First-principles data

When the Sb vacancy (V(Sb)) in K3Cd2SbO6 (C2/m, monoclinic) is calculated with DD-RSH-CAM, the transition level (4−/5−) above Ev is 4.52 eV.
When the B–La complex (B(Si)–La(Hf)) in hafnon (HfSiO4) is calculated with PBE0, the acceptor level (0/−) above Ev is 2.00 eV and the double acceptor level (−/2−) above Ev is 2.23 eV.
When H in an interstitial position (H(i)) in Ba3Ti2O7 (Fmm2, orthorhombic) is calculated with DD-RSH-CAM, the transition level (+/−) above Ev is 4.11 eV and the transition level (+/−) below Ec is 0.92 eV.
We ran r²SCAN with HSE06 band edges on Al-site Mg (Mg(Al)) in tetragonal Al2S3 (site multiplicity 8, Wyckoff letter e, coordinates 0 0.25 0.2) (remark: further charges may be stable) and found that its acceptor level (0/−) above Ev is 0.55 eV and its acceptor level (0/−) below Ec is 2.03 eV.
When O-site N (N(O)) in BaSm2PtO5 (P4/mbm, tetragonal) (Wyck. 8k, x/a = 0.36, y/b = 0.86, z/c = 0.26) is calculated with DD-RSH-CAM (remark: 4f levels left out), the donor level (+/0) above Ev is 1.53 eV, the donor level (+/0) below Ec is 3.33 eV, the acceptor level (0/−) above Ev is 2.13 eV and the acceptor level (0/−) below Ec is 2.72 eV.
We ran DD-RSH-CAM on a Ru interstitial (Ru(i)) in LiMg2RuH7 (P6_3/mmc, hexagonal) and found that its transition level (4+/2+) above Ev is 2.64 eV, its transition level (4+/2+) below Ec is 3.41 eV, its double donor level (2+/+) above Ev is 3.58 eV, its double donor level (2+/+) below Ec is 2.47 eV, its donor level (+/0) above Ev is 4.26 eV and its donor level (+/0) below Ec is 1.79 eV.
When the vacancy–H complex (V(Al)–H(i)) in theta-Al2O3 is calculated with PBE0, the donor level (+/0) above Ev is 0.70 eV, the acceptor level (0/−) above Ev is 1.42 eV and the double acceptor level (−/2−) above Ev is 2.31 eV.
We ran r²SCAN+rVV10 with HSE06 band edges on H in an interstitial position (H(i)) in Zr3Sn2Se8 (C2/m, monoclinic) (remark: further charges may be stable) and found that its transition level (+/−) above Ev is 0.81 eV and its transition level (+/−) below Ec is 0.09 eV.
We ran DFT-HSE06 on the Al vacancy (V(Al)) in Al5As3S3 (Pmm2, orthorhombic) (at (0, 0, 0), Wyckoff 1a) (remark: further charges may be stable) and found that its transition level (+/−) above Ev is 0.90 eV, its transition level (+/−) below Ec is 1.41 eV, its double acceptor level (−/2−) above Ev is 1.07 eV, its double acceptor level (−/2−) below Ec is 1.23 eV, its triple acceptor level (2−/3−) above Ev is 1.74 eV and its triple acceptor level (2−/3−) below Ec is 0.57 eV.
When Zn-site Ni (Ni(Zn)) in Zn3BeSe4 (P-43m, cubic) is calculated with DFT-HSE06, the acceptor level (0/−) above Ev is 1.85 eV and the acceptor level (0/−) below Ec is 1.13 eV.
When K on Ba's site in Ba5Se4S (Immm) (site 2a at 0 0 0) is calculated with r²SCAN+rVV10 with HSE06 band edges (remark: further charges may be stable), the acceptor level (0/−) above Ev is 0.34 eV and the acceptor level (0/−) below Ec is 2.50 eV.
We ran DD-RSH-CAM on Cl on O's site in C17H15N3O4S (P-1) (site 2i at 0.48 0.56 0.74) and found that its donor level (+/0) above Ev is 0.70 eV, its donor level (+/0) below Ec is 3.65 eV, its acceptor level (0/−) above Ev is 3.74 eV and its acceptor level (0/−) below Ec is 0.61 eV.